DFT results

Calculations on Mn9 Nb2 Y1 in C2/m, #12 with r²SCAN yield a net moment of 0.0 μB per atom.
Calculations on Cd1 Ti2 in I4/mmm, #139 (cell parameters taken from Ti$_2$Ir) with r²SCAN yield a lowest optical phonon at the zone centre (negative if imaginary) of 216.7 cm⁻¹.
Calculations on Pmc21 AlInN2(010) [wurtzite (10-10)] on Cmcm Ta3N5(110) with r2SCAN+rVV10 yield a work of separation of 2.45 J/m², a shortest distance across of 2.10 Å and an interface dipole of -0.90 eV.
With r2SCAN+U, we obtain for CaPbMn2F8 in Cmmm a nearest neighbours (Mn–F) of 2.08 Å, a nearest neighbours (Ca–F) of 2.24 Å and a nearest neighbours (Pb–F) of 2.41 Å.
Calculations on zinc-blende BeS in F-43m with r²SCAN (remark: signs depend on the cell's orientation) yield an electrons' part of the Pockels coefficient (r41) of -0.44 pm/V.
With r²SCAN, we obtain for Eu1 K1 S4 Si1 in P2$_1$, #4 an elastic constant (C11) of 61.2 GPa, an elastic constant (C12) of 13.7 GPa, an elastic constant (C13) of 11.2 GPa, an elastic constant (C22) of 48.0 GPa, an elastic constant (C23) of 10.1 GPa and an elastic constant (C33) of 35.0 GPa.
Calculations on ordered BaTe$_{0.2}$S$_{0.8}$ in C2/m, #12 with r2SCAN+rVV10 yield a mean Bader basin volume (Ba) of 28.2 Å³, a mean Bader basin volume (Te) of 50.7 Å³ and a mean Bader basin volume (S) of 38.5 Å³.
With PET-OMAD-S (machine-learned potential), we obtain for As4 Ba2 Hf1 Rh2 Ti1 in C222, #21 (remark: without LO-TO splitting) a top optical phonon of 293 cm⁻¹.
Calculations on ZrSnO4 in C2/m with PET-OMat-S+D3(BJ) (machine-learned potential) yield a highest zone-centre vibration of the computed cell of 833.5 cm⁻¹ and an energy of mixing from SnO2 and ZrO2 in the C2/m structure of -13.90 meV/atom.
With r²SCAN, we obtain for a (211)-oriented inverse perovskite Sr$_3$SnO surface a work function of 2.1 eV.
With r2SCAN with HSE06 band edges, we obtain for interstitial H in brannerite-type ZnV$_2$O$_6$ in C2/m, #12 (under the most favorable growth conditions for the defect) a formation energy with Fermi level at valence band top (charge +1) of -2.03 eV and a formation energy with Fermi level at valence band top (charge 0) of 0.41 eV.
Calculations on B2 Co5 Mn2 Si1 in P4/mbm, #127 with r²SCAN yield a shear modulus of 132 GPa, a Young's modulus of 334 GPa, a Poisson ratio of 0.26, a density of 7.66 g/cm³, a hydrostatic bulk modulus of 235 GPa and a universal anisotropy index of 0.29.